At the GGA-PBE level, rock-salt HfN in Fm-3m shows a unit cell volume of 94.13 Å³ and a number of formula units Z of 4.

According to r²SCAN, lithium metathiogermanate (Li2GeS3) in P6_1 has a unit cell volume (36 atoms) of 729.7 Å³ and a volume per atom of 20.27 Å³.

At the r²SCAN level, Na2LaAcO2N2H2 in P-3m1 shows a unit cell volume of 147.4 Å³, a number of formula units Z of 1 and a volume per atom of 14.74 Å³.

According to HSE, hafnium disilicide (HfSi2) in P6_222 has a unit-cell volume of 144.3 Å³, a number of formula units Z of 3 and a volume per atom of 16.03 Å³.

According to r²SCAN, Ba2ScTaO6 in P4/mmm has a cell volume (Z = 1) of 140.7 Å³.

At the GGA-PBEsol level, Hf5ScRu4Ni2 in I4/mmm shows a cell volume V (24 atoms) of 386.7 Å³.

At the r²SCAN level, stannite Ag2CdGeSe4 in I-42m shows a conventional cell volume (Z = 2) of 423.2 Å³ and a volume per atom of 26.45 Å³.

According to r²SCAN, HfFeRh4Zn2 in P4/mmm has a unit cell volume (8 atoms) of 113.3 Å³.

According to r²SCAN, LiMgPt2Al2 in P-3m1 has a unit cell volume (6 atoms) of 87.06 Å³.

At the PET-OMat-S (machine-learned potential) level, Sr2ZnAl3 in Cm shows a volume of the conventional unit cell (12 atoms) of 298.1 Å³.

At the r²SCAN level, Na2BiSbSe4 in P2_1/c shows a unit cell volume of 854.7 Å³, a number of formula units Z of 4 and a volume per atom of 26.71 Å³.

At the r²SCAN level, Mn3Fe6Ir3Ga4 in Cm shows a unit cell volume (Z = 2) of 417.0 Å³ and a volume per atom of 13.03 Å³.

At the PET-MAD-S 1.6+D3(BJ) (machine-learned potential) level, La2S2Po in C2/m shows a cell volume V (10 atoms) of 304.4 Å³.

At the r²SCAN level, NbBeB in P-6m2 shows a unit cell volume (Z = 1) of 30.18 Å³.

At the r²SCAN level, LaY2O3Br3 in Pmmn shows a unit cell volume of 392.2 Å³ and a number of formula units Z of 2.

According to GGA-PBEsol, BaSnS3 in Pnma has a unit-cell volume (Z = 4) of 478.0 Å³.